First-principles data

titanium zirconium vanadium telluride (TiZrVTe$_{6}$) [Cm]; DFT-r2SCAN; electronic DOS in a window of about ±0.2 eV centered on the Fermi energy 0.367 states/eV per atom; spin polarization around the Fermi energy 43.31 %; largest single-site spin moment (m$_{max}$) 1.897 Bohr magnetons